DFT results

With PET-OMAD, harmonic (on a structure that the potential relaxed and DFT didn't), we obtain for Ir2HgTe [P-6m2] (element: Te) an ω_upper/ω_lower of the lowest phonon gap (MLIP, 1 if none) of 1, a MLIP zero-point energy E_ZPE of 21.9 meV/atom, a harmonic lattice entropy at 298 K from ML force field phonons of 168.0 J/(mol K), a constant-volume heat capacity CV at 298 K (MLIP, harmonic approximation) of 96.8 J/(mol K), a centroid of the Te partial VDOS from a machine-learned force field (MLFF) of 145 cm-1 and a √⟨u²⟩ per Cartesian direction for Te at T = 298 K (machine-learned force field) of 0.077 Å. With a learned potential, harmonic, on a structure that the potential relaxed and DFT didn't, we obtain for AgTe2 [Pa-3] an ω_upper/ω_lower of the lowest phonon gap (MLIP, 1 if none) of 1.35, a MLIP zero-point energy E_ZPE of 17.0 meV/atom and a harmonic lattice entropy at 298 K from ML force field phonons of 146.4 J/(mol K). With a learned potential, harmonic, on a structure that the potential relaxed and DFT didn't, we obtain for Zr5F16 [P4/nnc] an ω_upper/ω_lower of the lowest phonon gap (MLIP, 1 if none) of 1, a MLIP zero-point energy E_ZPE of 56.4 meV/atom and a harmonic lattice entropy at 298 K from ML force field phonons of 424 J/(mol K). Calculations on K4Y3Cu3S8 [C2/m] (element: Cu) with PET-MAD, harmonic (on a structure that the potential relaxed and DFT didn't) yield an ω_upper/ω_lower of the lowest phonon gap (MLIP, 1 if none) of 1.13, a MLIP zero-point energy E_ZPE of 32.2 meV/atom, a harmonic lattice entropy at 298 K from ML force field phonons of 596 J/(mol K), a constant-volume heat capacity CV at 298 K (MLIP, harmonic approximation) of 419 J/(mol K) and a centroid of the Cu partial VDOS from a machine-learned force field (MLFF) of 126 cm-1. Calculations on LaNi5H3 [P6mm] (element: H) with PET-OMat, harmonic (on a structure that the potential relaxed and DFT didn't) yield an ω_upper/ω_lower of the lowest phonon gap (MLIP, 1 if none) of 1.31, a MLIP zero-point energy E_ZPE of 84.4 meV/atom, a harmonic lattice entropy at 298 K from ML force field phonons of 237.6 J/(mol K), a constant-volume heat capacity CV at 298 K (MLIP, harmonic approximation) of 162.9 J/(mol K), a centroid of the H partial VDOS from a machine-learned force field (MLFF) of 1061 cm-1 and a √⟨u²⟩ per Cartesian direction for H at T = 298 K (machine-learned force field) of 0.199 Å. With a learned potential, harmonic, on a structure that the potential relaxed and DFT didn't, we obtain for LiTi4Si4 [C2/m] an ω_upper/ω_lower of the lowest phonon gap (MLIP, 1 if none) of 1.08, a MLIP zero-point energy E_ZPE of 55.9 meV/atom and a harmonic lattice entropy at 298 K from ML force field phonons of 180.9 J/(mol K). With PET-OMAD, harmonic (on a structure that the potential relaxed and DFT didn't), we obtain for AgBe2InTe4 [I-4] an ω_upper/ω_lower of the lowest phonon gap (MLIP, 1 if none) of 2.25, a MLIP zero-point energy E_ZPE of 34.8 meV/atom, a harmonic lattice entropy at 298 K from ML force field phonons of 294.4 J/(mol K) and a constant-volume heat capacity CV at 298 K (MLIP, harmonic approximation) of 180.8 J/(mol K). Calculations on InAlSnCl6 [Pna2_1] with a learned potential, harmonic, on a structure that the potential relaxed and DFT didn't yield an ω_upper/ω_lower of the lowest phonon gap (MLIP, 1 if none) of 1.08, a MLIP zero-point energy E_ZPE of 29.3 meV/atom and a harmonic lattice entropy at 298 K from ML force field phonons of 369.0 J/(mol K). With PET-MAD, harmonic (on a structure that the potential relaxed and DFT didn't), we obtain for AgBiOBr2 [P4/nmm] an ω_upper/ω_lower of the lowest phonon gap (MLIP, 1 if none) of 1.56, a MLIP zero-point energy E_ZPE of 25.5 meV/atom, a harmonic lattice entropy at 298 K from ML force field phonons of 217.5 J/(mol K) and a constant-volume heat capacity CV at 298 K (MLIP, harmonic approximation) of 118.0 J/(mol K). Calculations on Pb4B5P5O24 [R3] with a learned potential, harmonic, on a structure that the potential relaxed and DFT didn't yield an ω_upper/ω_lower of the lowest phonon gap (MLIP, 1 if none) of 1.14, a MLIP zero-point energy E_ZPE of 102.8 meV/atom and a harmonic lattice entropy at 298 K from ML force field phonons of 593 J/(mol K). Calculations on BaSr2S3 [P6_3/mmc] with PET-MAD, harmonic, on a structure that the potential relaxed and DFT didn't yield an ω_upper/ω_lower of the lowest phonon gap (MLIP, 1 if none) of 1, a MLIP zero-point energy E_ZPE of 28.0 meV/atom and a harmonic lattice entropy at 298 K from ML force field phonons of 214.2 J/(mol K). With PET-MAD, harmonic, on a structure that the potential relaxed and DFT didn't, we obtain for CsCuCdSe2 [I-4m2] (element: Cu) an ω_upper/ω_lower of the lowest phonon gap (MLIP, 1 if none) of 1.36, a MLIP zero-point energy E_ZPE of 16.6 meV/atom, a harmonic lattice entropy at 298 K from ML force field phonons of 252.5 J/(mol K), a centroid of the Cu partial VDOS from a machine-learned force field (MLFF) of 52 cm-1, a force constant averaged over Cu atoms (ML potential) of 12 N/m and a √⟨u²⟩ per Cartesian direction for Cu at T = 0 K (machine-learned force field) of 0.0756 Å.